First-principles data

Compound	Space group	Theory	Result
SrMg2InSn	I4mm	r2SCAN	electrons per atom (filled shells, Sn 5p) 4.0; band centre from the Fermi level (filled shells, Sn 5p) -2.24 eV
BaHfOS2	#123	r2SCAN	electrons per atom (filled shells, Ba 5p) 6.0; band centre from the valence band top (filled shells, Ba 5p) -11.80 eV; electrons per atom (filled shells, Hf 5d) 2.2; band centre from the valence band top (filled shells, Hf 5d) -2.92 eV; electrons per atom (filled shells, O 2p) 5.0; band centre from the valence band top (filled shells, O 2p) -2.21 eV
CsVO2(SeO3)	#4	r2SCAN	electrons per atom (filled shells, O 2p) 4.8; band centre from the valence band top (filled shells, O 2p) -2.00 eV
Y2TiRh4Ge3	#115	r2SCAN	electrons per atom (filled shells, Ge 4s) 1.3; band centre from the Fermi level (filled shells, Ge 4s) -9.51 eV; electrons per atom (filled shells, Ge 4p) 2.9; band centre from the Fermi level (filled shells, Ge 4p) -3.64 eV
Cs2YNpO6	R-3m	r2SCAN	electrons per atom (filled shells, Np 5f) 3.5; band centre from the valence band top (filled shells, Np 5f) -2.29 eV; electrons per atom (filled shells, O 2p) 4.7; band centre from the valence band top (filled shells, O 2p) -2.10 eV
AgCuFeF6	C2/c	r2SCAN+U	electrons per atom (filled shells, F 2p) 5.7; band centre from the valence band top (filled shells, F 2p) -4.41 eV
NiRu3As8	P2/m	r2SCAN	electrons per atom (filled shells, As 4p) 3.3; band centre from the Fermi level (filled shells, As 4p) -4.19 eV
TmPdIn	#189	r2SCAN	electrons per atom (filled shells, Tm 5d) 2.0; band centre from the Fermi level (filled shells, Tm 5d) -2.38 eV; electrons per atom (filled shells, Pd 4d) 9.3; band centre from the Fermi level (filled shells, Pd 4d) -3.43 eV; electrons per atom (filled shells, In 5s) 1.1; band centre from the Fermi level (filled shells, In 5s) -5.93 eV
Sr2La2CuMnO8	Pmmm	r2SCAN+U	electrons per atom (filled shells, Mn 3d) 4.9; band centre from the Fermi level (filled shells, Mn 3d) -4.47 eV; electrons per atom (filled shells, O 2p) 5.0; band centre from the Fermi level (filled shells, O 2p) -3.33 eV
Bi (elemental bismuth)	#59	r2SCAN+rVV10	electrons per atom (filled shells, Bi 6s) 1.9; band centre from the Fermi level (filled shells, Bi 6s) -10.87 eV; electrons per atom (filled shells, Bi 6p) 3.1; band centre from the Fermi level (filled shells, Bi 6p) -2.64 eV
PtCu2Zn5	I4/mmm	r2SCAN	electrons per atom (filled shells, Pt 5d) 9.4; band centre from the Fermi level (filled shells, Pt 5d) -3.76 eV; electrons per atom (filled shells, Cu 3d) 9.8; band centre from the Fermi level (filled shells, Cu 3d) -3.50 eV; electrons per atom (filled shells, Zn 3d) 10; band centre from the Fermi level (filled shells, Zn 3d) -7.86 eV
Au6InO8Cl	#225	r2SCAN	electrons per atom (filled shells, Au 5d) 9.1; band centre from the Fermi level (filled shells, Au 5d) -4.36 eV; electrons per atom (filled shells, In 5s) 0.7; band centre from the Fermi level (filled shells, In 5s) -6.28 eV; electrons per atom (filled shells, In 5p) 0.7; band centre from the Fermi level (filled shells, In 5p) -5.11 eV
K3Mg2SbO6	#12	r2SCAN	electrons per atom (filled shells, O 2p) 5.3; band centre from the valence band top (filled shells, O 2p) -1.40 eV
InSbBr4	#15	r2SCAN+rVV10	electrons per atom (filled shells, In 5s) 2.0; band centre from the valence band top (filled shells, In 5s) -2.22 eV; electrons per atom (filled shells, In 5p) 0.8; electrons per atom (filled shells, Sb 5s) 1.9; band centre from the valence band top (filled shells, Sb 5s) -8.40 eV; electrons per atom (filled shells, Sb 5p) 2.3
NbRhZn	P-62m	r2SCAN	electrons per atom (filled shells, Nb 4d) 4.4; band centre from the Fermi level (filled shells, Nb 4d) -2.28 eV; electrons per atom (filled shells, Rh 4d) 8.4; band centre from the Fermi level (filled shells, Rh 4d) -2.85 eV; electrons per atom (filled shells, Zn 3d) 9.9; band centre from the Fermi level (filled shells, Zn 3d) -7.26 eV
CrAs (chromium monoarsenide)	#194	r2SCAN	electrons per atom (filled shells, Cr 3d) 4.9; band centre from the Fermi level (filled shells, Cr 3d) -2.88 eV; electrons per atom (filled shells, As 4s) 1.6; band centre from the Fermi level (filled shells, As 4s) -11.76 eV; electrons per atom (filled shells, As 4p) 3.8; band centre from the Fermi level (filled shells, As 4p) -3.83 eV